Task: estimate the r2SCAN meta-GGA result for BaBiBO4 [C2/m].
Answer: cell volume V 438.6 Å³, number of atoms in the cell 28 and volume per atom 15.66 Å³

Task: estimate the DFT-LDA result for Hg3SSe2 [P-3m1].
Answer: conventional cell volume 128.9 Å³ and number of atoms in the cell 6

Q: What does PET-MAD-S 1.6 (machine-learned potential) give for Pb3Zn2S4Te [R3m]?
A: The conventional cell volume (hexagonal axes, 30 atoms) is 899.3 Å³.

Task: estimate the r2SCAN+rVV10 result for Ba3Sn2PbO9 [P-3m1].
Answer: volume of the unit cell (Z = 1) 217.3 Å³

Q: What does HSE06 hybrid DFT give for PbCu2SiS4 [P3121]?
A: The volume of the conventional unit cell is 490.1 Å³, the number of formula units Z is 3 and the volume per atom is 20.42 Å³.

Task: estimate the r2SCAN+U result for LiMnV(PO4)3 [P-1].
Answer: volume of the conventional unit cell 438.5 Å³ and number of formula units Z 2

Q: What does r2SCAN meta-GGA give for BaRu2O6 [P-31m]?
A: The unit cell volume is 134.4 Å³ and the number of atoms in the cell is 9.

Task: estimate the r2SCAN+rVV10 result for tetragonal CsPb2Br5 [I4/mcm].
Answer: conventional cell volume (32 atoms) 1070 Å³

Task: estimate the MACE-MPA-0+D3(BJ) (machine-learned potential) result for Y2GaAlN4 [P2/m].
Answer: volume of the conventional unit cell (8 atoms) 92.08 Å³

Task: estimate the r2SCAN meta-GGA result for CaAl2TiO6 [R3].
Answer: volume of the conventional unit cell (hexagonal axes) 295.2 Å³ and number of atoms in the cell 30

Q: What does HSE06 hybrid DFT give for LiNiMnO4 [Imma]?
A: The unit cell volume is 264.3 Å³ and the number of atoms in the cell is 28.

Q: What does r2SCAN meta-GGA give for ZnMoN2 [P63mc]?
A: The cell volume (8 atoms) is 83.76 Å³ and the volume per atom is 10.47 Å³.

Q: What does DFT (PBEsol) give for ZrHg3 [Pm-3m]?
A: The unit cell volume is 83.46 Å³ and the number of atoms in the cell is 4.

Task: estimate the r2SCANh result for In2AlN3 [Cmc21].
Answer: cell volume (Z = 4) 323.3 Å³

Q: What does r2SCAN meta-GGA give for Ac2MgO4 [Cmce]?
A: The volume of the unit cell is 411.3 Å³ and the number of atoms in the cell is 28.

Q: What does PET-OMat-S (machine-learned potential) give for CdZn3O4 [R3m]?
A: The conventional cell volume (hexagonal axes) is 322.6 Å³ and the number of formula units Z is 3.

Q: What does DFT (PBEsol) give for Ga2Al4AsSb5 [P3m1]?
A: The volume of the conventional unit cell (12 atoms) is 334.4 Å³ and the volume per atom is 27.87 Å³.

Task: estimate the HSE06 hybrid DFT result for HfO2 [P4/nbm].
Answer: conventional cell volume (12 atoms) 131.4 Å³

Q: What does DFT (PBEsol) give for Ga2AlSb3 [P3m1]?
A: The volume of the unit cell is 172.0 Å³, the number of formula units Z is 1 and the volume per atom is 28.67 Å³.

Q: What does r2SCAN meta-GGA give for ZrGaGe2 [Cmcm]?
A: The unit cell volume (16 atoms) is 292.0 Å³ and the volume per atom is 18.25 Å³.

Task: estimate the Stillinger-Weber (force field) result for 8H-ZnS.
Answer: unit cell volume (16 atoms) 316.0 Å³

Q: What does MACE-MPA-0 (machine-learned potential) give for ZnTiO3 [Cmc21]?
A: The volume of the conventional unit cell (Z = 4) is 219.5 Å³.

Task: estimate the r2SCAN meta-GGA result for RaSc2Os [P4/nmm].
Answer: cell volume V 281.5 Å³ and number of atoms in the cell 8

Task: estimate the PET-OMAD-S (machine-learned potential) result for Ge3SnS3Te [Amm2].
Answer: unit cell volume 361.6 Å³ and number of atoms in the cell 16